Calculated properties

Cs2GeClBr5 (I4mm, No. 107) was studied in PBEsol, where its conventional cell volume equals 594.7 Å³ and its number of atoms in the cell equals 18.
Within PET-OMat-S (machine-learned potential), HfPdCoSi2 (I-4m2, No. 119) is found to have a conventional cell volume (Z = 2) of 145.9 Å³.